First-principles data

Task: estimate the r2SCAN with HSE06 band edges result for the Mg_Ga defect in Ga2ZnSe4 in P-42m, #111 (remark: further charges may be stable).
Answer: unpaired electrons (charge 0) 1 and unpaired electrons (charge -1) 0.00

Task: estimate the r2SCAN result for Ca2MnIr3 in R-3m.
Answer: magnetic moment 0.00 μB per atom

Q: What does LAK give for Ce2AsCl2I in P4mm, #99 (ε_[001] = +3%, uniaxial)?
A: The density of states within about 0.2 eV of the Fermi level is 1.696 states/eV per atom, the spin polarisation near the Fermi level is 98.83 % and the largest spin moment on one atom is 1.145 μB.

Q: What does r2SCAN+rVV10 give for C10H16O2 in P2_1, #4?
A: The calculated band gap is 5.17 eV.